Simulation summary

Within HSE, the (110) surface of Nb8W (I4/mmm) (6.9 Å film) is found to have a computed VBM–CBM gap of 0.00 eV. SnSe (I4mm) was studied in HSE, where its computed VBM–CBM gap equals 0.28 eV. Experiment gives SnSe (B29, Pnma) a band gap of 0.88 eV. rhombohedral Cs₂LiFe₃F₁₂ (R3̄m) was studied in HSE, where its computed VBM–CBM gap equals 4.25 eV. Within r²SCAN, monoclinic Ce₂NdTb₃N₆ (C2/m) (remark: 4f levels left out) is found to have a computed VBM–CBM gap of 0.00 eV. LaPd3Ni2 (P6/mmm) was studied in HSE, where its computed VBM–CBM gap equals 0.00 eV. Within r²SCAN, trigonal Mg₂Au₃Ga (P3̄m1) is found to have a computed VBM–CBM gap of 0.00 eV. Within r²SCAN, triclinic CaHf₁₅O₃₁ (P1) is found to have a computed VBM–CBM gap of 3.83 eV. Within r²SCAN, monoclinic Pb₂HgSn₃Se₆ (C2/m) (-3% uniaxial strain along [010]) (remark: doubtful: the gap is so narrow that the bands may be crossed or inverted) is found to have a computed VBM–CBM gap of 0.08 eV. Within HSE, cubic HfZrCo₄ (F4̄3m) is found to have a computed VBM–CBM gap of 0.00 eV. Within HSE, tetragonal RhSn₂ (I4/mcm) is found to have a computed VBM–CBM gap of 0.00 eV. Experiment gives RhSn2 (I4/mcm) a band gap of 0 eV (C16, a metal, no gap). HfRuSn (P-62m) was studied in r²SCAN, where its computed VBM–CBM gap equals 0.00 eV. Within HSE, Rb3KAu2Sb2 (Pm) is found to have a computed VBM–CBM gap of 1.58 eV. Within an optimally tuned hybrid with spin-orbit coupling, Ba3Bi2TeO9 (P-3c1) (on the r2SCAN structure) is found to have a computed VBM–CBM gap of 2.66 eV. Within PBEsol+SOC, rhombohedral CaUO₄ is found to have a computed VBM–CBM gap of 2.06 eV. Within HSE, β-Li₂Te₂O₅ is found to have a computed VBM–CBM gap of 4.21 eV. Within r²SCAN+rVV10, monoclinic TiNiSi (C2/m) is found to have a computed VBM–CBM gap of 0.00 eV.